Computed values

ordered PbZr0.8Ti0.2O3 (No. 8), ytterbium at the lead position (YbPb), 2a position (-0.0, 0, 0.41), optimal growth conditions for forming this defect / r2SCAN with HSE06 band edges / ΔE_f(q = +1) with the Fermi energy at the VBM -1.15 eV / ΔE_f(q = 0) with the Fermi energy at the VBM 1.31 eV / ΔE_f(q = -1) with the Fermi energy at the VBM 4.88 eV / ΔE_f(q = -2) with the Fermi energy at the VBM 8.59 eV
Bi2In2Mg (No. 8) / r2SCAN+rVV10 / D(E_F) 0.24 per eV per atom
chalcopyrite CdGeP2, antimony at the germanium position (SbGe), at the chemical potential limit most favorable to the defect / r2SCAN with HSE06 band edges / ΔE_f(q = +1) with the Fermi energy at the VBM 0.32 eV / ΔE_f(q = 0) with the Fermi energy at the VBM 1.71 eV / ΔE_f(q = -1) with the Fermi energy at the VBM 3.23 eV
MgGe2O5 (P-1), Dy on Mg's site / HSE (remark: further charges may be stable; 4f levels left out) / (1+/0) thermodynamic transition level above the valence band edge 4.63 eV / (1+/0) thermodynamic transition level below the conduction band edge 0.03 eV
ordered Sr0.5Ca0.5As (No. 189), conduction electrons / r2SCAN with spin–orbit coupling (remark: The undoped crystal's own electrons and holes change the coefficient by 10 μV/K or more up to 10¹⁸ per cm³ at 300 K, up to 10¹⁹ at 600 K and up to 10²⁰ at 900 K, and the second set's often at heavier doping and lower temperature too. Those values hang on the gap, and on giving electrons and holes the same relaxation time. r2SCAN usually makes a gap too narrow. HSE06 gives these bands a gap of 0.57 eV) / Seebeck coefficient S at T = 900 K and doping concentration 1e+18 cm⁻³ -187 μV/K / Seebeck coefficient S at T = 900 K and doping concentration 1e+19 cm⁻³ -220 μV/K / Seebeck coefficient S at T = 900 K and doping concentration 1e+20 cm⁻³ -263 μV/K / Seebeck coefficient S at T = 900 K and doping concentration 1e+21 cm⁻³ -91 μV/K
YMg4S5 (I4/mmm) / r²SCAN / stiffness coefficient c11 156 GPa / stiffness coefficient c12 51.9 GPa / stiffness coefficient c13 37.2 GPa / stiffness coefficient c33 150 GPa / stiffness coefficient c44 28.2 GPa / stiffness coefficient c66 70.0 GPa
BaSi2 (P6/mmm), -2% biaxial strain in the (11-20) plane / GGA-PBEsol / lowest ω_opt(Γ) (< 0 if imaginary) -50.46 1/cm
BaZn3ScGaO7 (P63mc), (11-20) surface, ending in half a plane of Zn2O4 over BaZnScGaO3 / r²SCAN / computed electronic band gap of the surface 2.66 eV
Sr3B2N4 (P212121) / HSE / computed minimum direct energy gap 3.97 eV / computed E_g (with SOC) 3.93 eV
PtMg (No. 198), (100) facet / r²SCAN / surface energy σ 1.22 J/m2
CuSe3Br (No. 53) / HSE / computed minimum direct energy gap 1.97 eV
VU3Tl3Se8 (No. 166) / r2SCAN+rVV10 / N(E_F) including spin-orbit coupling 0.27 per eV per atom